DFT results

With r²SCAN+rVV10, we obtain for FrPu2Cl6 (space group C2/m, monoclinic) an electron DOS effective mass of 8.8 mₑ, a Nc at 300 K of 6.6e+20 cm⁻³, an energy difference from the first conduction band to the next with the same spin of 0.02 eV, an absolute energy difference between the majority- and minority-spin conduction band edges of 1.29 eV, a density-of-states mass md* for holes of 15 mₑ and a Nv at 300 K of 1.4e+21 cm⁻³.

With r²SCAN, we obtain for moganite-type AlPO4 (space group P2/c, monoclinic) an electron DOS effective mass of 0.51 mₑ, a Nc at 300 K of 9.1e+18 cm⁻³, an energy separation to the next conduction band of 1.28 eV, a valence-band hole effective mass of 9.1 mₑ, a density-of-states mass md* for holes of 8.8 mₑ and a Nv at 300 K of 6.5e+20 cm⁻³.

Calculations on C7H7N3 (space group Pca21, orthorhombic) with r²SCAN+rVV10 yield an electron DOS effective mass of 2.0 mₑ, a Nc at 300 K of 7.4e+19 cm⁻³, an energy separation to the next conduction band of 0.06 eV, a valence-band hole effective mass of 3.8 mₑ, a density-of-states mass md* for holes of 3.8 mₑ and a Nv at 300 K of 1.9e+20 cm⁻³.

Calculations on Li2Cu2TiS4 (space group I-42m, tetragonal) with r²SCAN yield an electron DOS effective mass of 2.7 mₑ, a Nc at 300 K of 1.1e+20 cm⁻³, an energy separation to the next conduction band of 0.09 eV, a valence-band hole effective mass of 1.1 mₑ, a density-of-states mass md* for holes of 3.0 mₑ and a Nv at 300 K of 1.3e+20 cm⁻³.